Computed values

crystal  space group  method  result
MgCN$_2$  R-3m  LDA  cell volume V (hexagonal axes, 12 atoms) 127.1 Å³
C3H9ClSn  P21/m  PET-MAD-S 1.6+D3(BJ) (machine-learned potential)  cell volume V (Z = 2) 330.2 Å³
Fe$_2$In$_3$ intermetallic  P-3m1  PBEsol  cell volume V 91.05 Å³; number of atoms in the cell 5
ZrPtNi4  F-43m  r2SCAN  cell volume V 304.1 Å³; number of atoms in the cell 24; volume per atom 12.67 Å³
SmBiTe$_3$ (samarium bismuth telluride)  R3m  r2SCAN+D4  cell volume V (hexagonal axes, 15 atoms) 535.5 Å³
LiIn intermetallic  Fd-3m  BEEF-vdW  cell volume V 335.8 Å³; number of formula units Z 8
CH$_6$N$_2$  P2$_1$/c  r2SCAN+rVV10  cell volume V 265.3 Å³; number of atoms in the cell 36
NaSr$_3$Mg$_8$ intermetallic  R3m  r2SCAN  cell volume V (hexagonal axes, Z = 3) 1102 Å³
RbAg$_2$VS$_4$ (rubidium silver vanadium sulfide)  Ama2  r2SCAN+rVV10  cell volume V 812.2 Å³; number of atoms in the cell 32
Ag$_3$Cl$_2$F  I4/mmm  PET-MAD-S 1.6 (machine-learned potential)  cell volume V (12 atoms) 232.7 Å³
MgInSe2I  P2/m  PBE+D3(BJ)  cell volume V (Z = 1) 144.6 Å³; volume per atom 28.92 Å³
LiCoGa2  Fm-3m  r2SCAN  cell volume V (Z = 4) 195.8 Å³
chalcopyrite CuInS2  I-42d  rev-vdW-DF2  cell volume V 343.5 Å³; number of atoms in the cell 16
ScInCr$_2$O$_8$ (scandium indium chromium oxide)  P-3m1  optB88-vdW  cell volume V 192.9 Å³; number of formula units Z 1; volume per atom 16.07 Å³
AlGa$_3$BAs$_5$  R3m  GFN1-xTB (tight binding)  cell volume V (hexagonal axes, 30 atoms) 649.6 Å³; volume per atom 21.65 Å³
Ca2ScSbO6  P21/c  r2SCAN  cell volume V (Z = 2) 243.4 Å³